Calculated properties

formula	space group	method	remark	result
Ca2LaSc	P4mm	PET-OMat-S (machine-learned potential)	-	unit cell volume (Z = 1) 144.6 Å³; volume per atom 36.16 Å³
TiAuSn	F-43m	r²SCAN+rVV10	-	unit cell volume (12 atoms) 252.5 Å³; volume per atom 21.04 Å³
LiBaTiH6	F-43m	DFT-PBE	-	unit cell volume (36 atoms) 493.3 Å³
Pd3NiZn2	P4/mmm	SevenNet-l3i5 (machine-learned potential)	-	unit cell volume 84.39 Å³; number of atoms in the cell 6
AuO2F6	P-1	r²SCAN+D3(BJ)	-	unit cell volume 112.7 Å³; number of atoms in the cell 9; volume per atom 12.52 Å³
Sr4Ga3Si	Pmm2	PET-MAD-S 1.6 (machine-learned potential)	-	unit cell volume (Z = 1) 241.5 Å³
GaB4P5	R3m	PET-MAD-S 1.6 (machine-learned potential)	-	unit cell volume (hexagonal axes) 394.3 Å³; number of formula units Z 3
hcp calcium	P63/mmc	PET-OMAD-S (machine-learned potential)	-	unit cell volume (2 atoms) 81.24 Å³
NiPt3Al	Cm	DFT-r2SCAN	-	unit cell volume 140.4 Å³; number of atoms in the cell 10
ZnSnO2	P4/nmm	PBE+D3(BJ)	-	unit cell volume (8 atoms) 118.7 Å³
HfTiO2S2	P21	r²SCAN+rVV10	-	unit cell volume (12 atoms) 169.3 Å³; volume per atom 14.11 Å³
BeCd2ZnS4	R3m	SOGGA	-	unit cell volume (hexagonal axes) 488.8 Å³; number of formula units Z 3
Ga2GeTe	Aem2	DFT-PBEsol	-	unit cell volume (Z = 8) 849.2 Å³
GdHfIr2	Fm-3m	DFT-r2SCAN	-	unit cell volume 301.6 Å³; number of atoms in the cell 16
CSi4	C2/m	GFN1-xTB (tight binding)	-	unit cell volume (20 atoms) 341.5 Å³
Mg2Pb3S3Se2	Imm2	DFT-PBEsol	-	unit cell volume 474.4 Å³; number of formula units Z 2
beta-gallium(II) sulfide	-	rev-vdW-DF2	-	unit cell volume (8 atoms) 173.4 Å³; volume per atom 21.67 Å³
Y2Pt3P	Fmmm	DFT-r2SCAN	-	unit cell volume (Z = 8) 952.3 Å³
Pb5Zn2Se2Te5	R3m	DFT-r2SCAN	-	unit cell volume (hexagonal axes) 1325 Å³; number of formula units Z 3
MgTe2	Pnnm	DFT (LDA)	-	unit cell volume (6 atoms) 172.5 Å³
cubic perovskite lanthanum ferrite	-	LAK	-	unit cell volume (Z = 1) 61.89 Å³; volume per atom 12.38 Å³
Sr2OsRuFe2Si4	C222	DFT-PBEsol	not the ground state	unit cell volume 340.3 Å³; number of atoms in the cell 20
nickel carbonate	R-3c	DFT-PBE	-	unit cell volume (hexagonal axes, Z = 6) 276.9 Å³; volume per atom 9.230 Å³
GdYSb2	R-3m	DFT-PBEsol	-	unit cell volume (hexagonal axes, 12 atoms) 348.3 Å³
Sr3RuS6	R-3c	DFT-r2SCAN	-	unit cell volume (hexagonal axes) 1354 Å³; number of formula units Z 6
SrAlSbTe4	Pmma	DFT-r2SCAN	-	unit cell volume 512.8 Å³; number of atoms in the cell 14; volume per atom 36.63 Å³
BeHF	P-4	DFT-r2SCAN	-	unit cell volume (Z = 4) 122.3 Å³; volume per atom 10.19 Å³
Ag3P	P63/mmc	DFT-PBEsol	-	unit cell volume 135.9 Å³; number of atoms in the cell 8
Cs2PbSnI6	P4/m	PET-OMat-S (machine-learned potential)	-	unit cell volume (10 atoms) 497.5 Å³
LiAgC2	P-6m2	DFT-PBEsol	-	unit cell volume 64.27 Å³; number of atoms in the cell 4; volume per atom 16.07 Å³
ordered Al0.5In0.5As	P-3m1	rVV10	-	unit cell volume (8 atoms) 211.2 Å³
Ca6P3O	Cmc21	r²SCAN+rVV10	-	unit cell volume (Z = 4) 1021 Å³